When RbCu2ThCl8 (No. 2) is calculated with r2SCAN+rVV10, the energy offset ΔE to the next same-spin valence band is 0.51 eV.